First-principles data

Formula	Symmetry	Theory	Remark	Total magnetic moment per formula unit [μB]
A15 Nb3Sn	Pm-3n	LAK	-	0.6
Ti2PtAl3	P63/mmc	GAM	-	0.00
N1 Pt1 Sr2	Cmcm, #63	rev-vdW-DF2	the magnetic order is undecided	0.00
Na1 Ni1 O4 P1	Fdd2, #43	HSE06 hybrid DFT	-	0.00
Hg3 In3 Zr2	Pmmm, #47	r2SCAN+rVV10	-	0.00
Hf5 Se9 Sn2 Te3	Cm, #8	r2SCAN+rVV10	-	0.00
TiV2NbO8	C2/m	GGA-PBEsol	another spin order may be lower	2.97
Fe2 In3	P-3m1, #164	optB88-vdW	another spin order may be lower	4.30